When Mn3Co4Al in I4/mmm, tetragonal is calculated with r2SCAN, the vibrational free energy (50 K) is 45 meV/atom, the vibrational free energy (100 K) is 44 meV/atom, the vibrational free energy (200 K) is 34 meV/atom, the vibrational free energy (298 K) is 14 meV/atom, the vibrational free energy (600 K) is -87 meV/atom and the vibrational free energy (1000 K) is -280 meV/atom.
When BaRhWO6 in P312, trigonal is calculated with r2SCAN, the formation energy is -2.11 eV/atom.
We ran r2SCAN on CaNi2RhB in P4/mmm and found that its shear modulus is 69.2 GPa, its Young's modulus is 180 GPa, its Poisson ratio is 0.30, its density is 6.88 g/cm³, its hydrostatic bulk modulus is 151 GPa and its universal anisotropy index is 0.69.
When MnNiPdPt in Pmmm, orthorhombic is calculated with r2SCAN, the bulk modulus is 183 GPa.
We ran r2SCAN+U shifted to the HSE06 gap on Ba2VO(PO4)2 in C2/c, monoclinic and found that its refractive index at 589 nm (at 6° from c) is 1.69, its refractive index at 589 nm (nearly perpendicular to the bc plane) is 1.69 and its refractive index at 589 nm (along b) is 1.75.
We ran r2SCAN on ScTiCu in P4/nmm, tetragonal and found that its colour CIELAB (L*) is 81, its colour CIELAB (a*) is -2, its colour CIELAB (b*) is 12 and its colour CIELAB (C*) is 13.
We ran r2SCAN+U on NiRhO4 in P2/m, monoclinic and found that its colour CIELAB (L*) is 71, its colour CIELAB (a*) is 0.00, its colour CIELAB (b*) is 18 and its colour CIELAB (C*) is 18.
We ran r2SCAN on TiCoRuAl in F-43m, cubic and found that its rms displacement along one axis at 298 K (Ti) is 0.056 Å, its rms displacement along one axis at 298 K (Co) is 0.058 Å, its rms displacement along one axis at 298 K (Ru) is 0.050 Å and its rms displacement along one axis at 298 K (Al) is 0.062 Å.
We ran r2SCAN on Y2Ru3Ga5 in Ibam and found that its electrons per atom (filled shells, Ga 4p) is 2.1 and its band centre from the Fermi level (filled shells, Ga 4p) is -2.97 eV.
We ran r2SCAN on KIrIn3 in Pm-3m, cubic and found that its electrons per atom (filled shells, In 5p) is 1.9 and its band centre from the Fermi level (filled shells, In 5p) is -3.22 eV.
When conduction electrons in defect chalcopyrite HgGa2S4 is calculated with HSE06+SOC, the Seebeck coefficient at 900 K (doping 1e+18 per cm³) is -448 μV/K, the Seebeck coefficient at 900 K (doping 1e+19 per cm³) is -255 μV/K and the Seebeck coefficient at 900 K (doping 1e+20 per cm³) is -100 μV/K.
When Cr3Pd12Cu in P4/mmm is calculated with r2SCAN, the volume is 14.6 Å³/atom.
We ran r2SCAN+rVV10 on C8H8OSe2 in P-1, triclinic (P = 0.5 GPa) and found that its hole mass (harmonic mean over directions) is 2.082 m_e.
We ran r2SCAN on TiNi15Sb4 in P4/mmm, tetragonal and found that its mean Bader basin volume (Ti) is 9.0 Å³, its mean Bader basin volume (Ni) is 11.5 Å³ and its mean Bader basin volume (Sb) is 16.2 Å³.
We ran PBEsol on a neutral Pt vacancy (4-fold site) in GdPt2Ge2 in P4/nmm (30-atom cell, from the pure elements) and found that its formation energy is 1.32 eV.
When LiSr2AgP2 in Amm2 is calculated with r2SCAN, the hole mass (harmonic mean over directions) is 0.235 m_e and the energy relative to the P-6m2 order is -0.253 meV/atom.